Formula & Space group & System & observed & Functional & Remark & Result \\
\hline
AgTe2O6 & No. 162 & - & - & r2SCAN & - & principal EFG component Vzz at the Ag site -1.70 ×10²¹ V/m²; η of the EFG at Ag 0.00; principal EFG component Vzz at the Te site 4.87 ×10²¹ V/m²; η of the EFG at Te 0.00; principal EFG component Vzz at the O site 12.9 ×10²¹ V/m²; η of the EFG at O 0.74 \\
GaAl(PO4)2 & C2 & - & - & r2SCAN & - & elastic constant C46 -0.1 GPa \\
HgCdSe2 & I-42d & (110) surface, ending in HgCdSe2 over HgCdSe2, from the bulk band edges & - & HSE06 & - & surface ionization potential (IP) 5.99 eV \\
SiAs4Te8 & No. 216 & - & - & r2SCAN+rVV10 & - & net spin moment 0.00 μB per atom \\
Hg2Ge2AsP3 & No. 5 & hydrogen interstitial (H_i), Δμ at the growth limit of lowest defect ΔHf & - & r2SCAN with HSE06 band edges & - & E_f(q = +1, EF = E_VBM) 0.76 eV; E_f(q = 0, EF = E_VBM) 1.25 eV \\
Pd8Ge2As & C2/m & - & - & r2SCAN & - & bulk modulus B 161 GPa \\
NbCoB3 & No. 63 & (010) surface, nonmagnetic calculation & - & r2SCAN & - & surface formation energy 2.65 J/m2 \\
ZrSSe/PtSSe van der Waals heterostructure & - & - & - & r2SCAN+rVV10 with HSE06 band edges & this method failed a lab check: barrier for holes & Ev(PtSSe) - Ev(ZrSSe) 0.255 eV \\
Pd5Ni & No. 155 & - & - & vdW-DF2 & - & N(E) within ~0.2 eV of EF 1.768 states/eV per atom; spin polarisation in the vicinity of the Fermi level -61.57 %; largest local magnetic moment (spin contribution) 0.953 μ_B \\
CsMnIO6 & No. 149 & - & - & r2SCAN & - & magnitude of CQ(Mn) 11.2 MHz; highest zero-field quadrupole resonance frequency of the Mn nuclei 3.36 MHz; principal EFG component Vzz at the I site 2.95 ×10²¹ V/m²; η of the EFG at I 0.05; magnitude of CQ(I) 49.1 MHz; highest zero-field quadrupole resonance frequency of the I nuclei 14.7 MHz \\
SrO2 & No. 71 & (010) surface, thickness t = 10.9 Å & - & HISS & - & surface ionization potential (IP) 5.35 eV \\
o'-P2O5 & Pnma & interstitial H, in the growth that favours it most & - & r2SCAN+rVV10 with HSE06 band edges & - & E_f(q = +1, EF = E_VBM) -2.51 eV; E_f(q = -1, EF = E_VBM) 6.18 eV \\
C18H16Ge & No. 15 & - & - & r2SCAN+rVV10 & - & E above hull 250 meV per atom; cohesive energy (E_coh) 5.05 eV/atom; D_calc 1.41 g/cm³ \\
BaIn2As2 & No. 10 & electrons & - & HSE06+SOC & - & maximum S²σ/τ at room temperature for abs(S) ≥ 100 μV/K 1.5 ×10¹⁰ W/(m K² s); maximum S²σ/τ at 600 K for abs(S) ≥ 100 μV/K 4.9 ×10¹⁰ W/(m K² s) \\
LiBeAs & P4/nmm & - & - & r2SCAN & - & average Bader charge of Li 0.89 e; average Bader charge of Be 1.57 e; average Bader charge of As -2.45 e \\
CaFe2O4 & No. 141 & - & CaFe2O4 (Pnma): density = 4.68 g/cm³ & r2SCAN+U & - & E above hull 84 meV per atom; D_calc 4.20 g/cm³ \\
trigonal BaSi2 & - & neutral potassium interstitial (K_i), periodic cell with 54 atoms & - & HISS & doubtful: the cells may differ in a second way, such as a distortion that only some of them made, so their differences needn't come from the stated change & N(E) within ~0.4 eV of EF 0.234 states/eV per atom \\
W6AlGe & No. 200 & - & - & r2SCAN & - & total DOS at the Fermi energy calculated with SOC 0.46 per eV per atom \\
BiScTe3 & R3m & N on Te's site, site 3a at 0 0 0.82 & - & r2SCAN+rVV10 with HSE06 band edges & - & transition level ε(-/0) measured from the VBM 0.01 eV; transition level ε(-/0) measured down from the CBM 1.28 eV \\
P63/m LaBr3(10-10) on P4/nmm LaCuOSe(100) & - & - & - & r2SCAN+rVV10 & - & work of separation W_sep 0.374 J/m2; shortest interatomic distance across the interface 2.87 Å; interfacial dipole 0.565 eV \\
Au5SiSb & P4/mmm & - & - & r2SCAN & - & electrical resistivity at 300 K 26.1 μΩ cm \\
SrMgSe2 & No. 166 & - & - & r2SCAN+rVV10 & - & specific heat cv at 298 K 0.354 J g⁻¹ K⁻¹ \\
C5H12Cl2N4OZn & No. 2 & at p = 3 GPa & - & HSE06+D3(BJ) & - & calculated minimum direct energy gap 5.751 eV \\
SnGe & No. 194 & - & - & PET-OMAD-S (machine-learned potential) & - & E − E(Amm2) 32.73 meV per atom \\